- Y3Sc5C2N2S4 (Cm, no. 8): DFT-PBEsol unit cell volume 501.2 Å³, number of atoms in the cell 32
- chalcopyrite silver thiogallate (I-42d, no. 122): DFT (LDA) unit cell volume 327.6 Å³, number of formula units Z 4
- Ti4WIr5 (P4/mmm, no. 123): DFT (r2SCAN) unit cell volume 148.6 Å³, number of formula units Z 1
- AuCd (P4/mmm, no. 123): DFT-PBEsol unit cell volume (2 atoms) 36.52 Å³
- Sc2V2AsP3O16 (Cm): DFT-PBEsol unit cell volume 546.6 Å³, number of atoms in the cell 48
- ScGaN2 (P3m1, no. 156): DFT-PBEsol unit cell volume 51.15 Å³, number of formula units Z 1
- LiCu2Ag2Zn4 (Immm): hybrid DFT (HSE06) unit cell volume (18 atoms) 262.2 Å³, volume per atom 14.57 Å³
- aluminium titanate (Pnna, no. 52): DFT (r2SCAN) unit cell volume (Z = 4) 296.0 Å³
- PbAg2S2 (P-3m1, no. 164): PET-OMat-S (machine-learned potential) unit cell volume 113.5 Å³, number of atoms in the cell 5
- InP (R-3m): GFN1-xTB (tight binding) unit cell volume (hexagonal axes, Z = 6) 331.7 Å³
- MgScGaO4 (R3m): DFT (LDA) unit cell volume (hexagonal axes) 231.5 Å³, number of atoms in the cell 21
- D022 VNi3: DFT-PBEsol unit cell volume (Z = 2) 86.11 Å³
- ScAlO3 perovskite (Pnma): optB88-vdW unit cell volume 188.6 Å³, number of formula units Z 4
- Eu2BiAs (P6_3/mmc, no. 194): DFT (r2SCAN) unit cell volume (Z = 2) 255.8 Å³
- Ba2AlMoO6 (Fm-3m, no. 225): DFT (r2SCAN) unit cell volume 498.0 Å³, number of formula units Z 4
- CaZr4O9 (C2/m, no. 12): DFT (r2SCAN) unit cell volume (Z = 4) 695.5 Å³